DFT results

| Formula | Symmetry | Functional | Unit-cell volume [Å³] | Number of atoms in the cell | Volume per atom [Å³] |
|---|---|---|---|---|---|
| Ta2MnRu | Fm-3m | revTPSS | 236.2 | 16 | 14.76 |